DFT results

| compound | symmetry | case | theory | unrelaxed defect formation energy [eV] | ΔM_tot [Bohr magnetons] |
|---|---|---|---|---|---|
| BaNb4O6 | P4/mmm, tetragonal | neutral O-site vacancy (V_O), site 1c at 0.5 0.5 0, O-rich | r2SCAN | 5.72 | 0.0 |
| Ag3BiCd2O6 | C2/m, monoclinic | neutral Ag-site vacancy (V_Ag), site 4g at 0 0.35 0, Ag-rich | r2SCAN | 1.81 | 0.0 |